compound & symmetry & system & theory & remark & result \\
\hline
Nb$_{2}$CoAl$_{4}$ & Cm & - & r2SCAN & - & average DOS within approximately ±0.2 eV of the Fermi level 0.401 states/eV per atom; spin polarization near the Fermi level -3.20 %; highest spin moment of any atom 1.496 μB \\
Zr3NbPd2 & P4/mmm & (101) surface, 12.7 Å film & LDA & - & average DOS within approximately ±0.2 eV of the Fermi level 1.196 states/eV per atom \\
Co$_{2}$PtNi$_{8}$(001) surface & C2/m & slab thickness = 5.4 Å & r2SCAN & - & average DOS within approximately ±0.2 eV of the Fermi level 1.144 states/eV per atom; spin polarization near the Fermi level -71.90 %; highest spin moment of any atom 2.158 μB \\
Ca$_{2}$Cu$_{2}$Sn & Cmmm & at the lattice parameters of Y$_{2}$Cu$_{2}$Sn & WC & - & average DOS within approximately ±0.2 eV of the Fermi level 0.523 states/eV per atom \\
Rh$_{2}$GaGe & Fm$\bar{3}$m & - & revTPSS & - & average DOS within approximately ±0.2 eV of the Fermi level 0.917 states/eV per atom; mean magnitude of the group velocity on the Fermi surface 2.779 10⁵ m/s \\
Ag$_{2}$NiSn & P3m1 & - & LDA & - & average DOS within approximately ±0.2 eV of the Fermi level 0.378 states/eV per atom \\
Ta$_{2}$Pt(101) surface & I4/mcm & slab thickness = 12.0 Å & r2SCAN & - & average DOS within approximately ±0.2 eV of the Fermi level 0.863 states/eV per atom \\
Y$_{3}$CuAl$_{3}$Si$_{2}$ & P$\bar{6}$2m & - & MS-B86bl & - & average DOS within approximately ±0.2 eV of the Fermi level 0.429 states/eV per atom \\
CaCu$_{2}$As$_{2}$ & P$\bar{3}$m1 & at the lattice parameters of CaMn$_{2}$As$_{2}$ & MS-B86bl & - & average DOS within approximately ±0.2 eV of the Fermi level 0.734 states/eV per atom \\
Sn$_{3}$Pb$_{3}$Si$_{2}$ & P3m1 & +1% (0001) biaxial strain & WC & - & average DOS within approximately ±0.2 eV of the Fermi level 0.216 states/eV per atom \\
TiRhCoGa & F$\bar{4}$3m & - & revTPSS & not the ground state & average DOS within approximately ±0.2 eV of the Fermi level 0.387 states/eV per atom; mean magnitude of the group velocity on the Fermi surface 3.222 10⁵ m/s; spin polarization near the Fermi level 94.07 %; highest spin moment of any atom 0.956 μB \\
Mg3Pt2Au & P4/mmm & +1.5% biaxial strain in the (110) plane & AM05 & - & average DOS within approximately ±0.2 eV of the Fermi level 0.247 states/eV per atom; strain energy 3.884 meV atom⁻¹; average in-plane normal stress (+ tensile, − compressive) 2.506 GPa \\
Au$_{2}$SnCuIn$_{2}$ & C2 & - & LDA & - & average DOS within approximately ±0.2 eV of the Fermi level 0.360 states/eV per atom \\
Pd$_{2}$AuNiSn$_{4}$ & P$\bar{3}$m1 & - & LDA (VWN) & - & average DOS within approximately ±0.2 eV of the Fermi level 0.436 states/eV per atom \\
Ru$_{4}$Cu & Immm & -1.2% (001) biaxial strain & r2SCAN & - & average DOS within approximately ±0.2 eV of the Fermi level 0.973 states/eV per atom; strain energy 7.148 meV atom⁻¹; average in-plane normal stress (+ tensile, − compressive) -7.263 GPa \\
Mn$_{2}$InGa & P4/mmm & - & AM05 & - & average DOS within approximately ±0.2 eV of the Fermi level 0.476 states/eV per atom; mean magnitude of the group velocity on the Fermi surface 3.924 10⁵ m/s; spin polarization near the Fermi level -25.78 %; highest spin moment of any atom 2.496 μB \\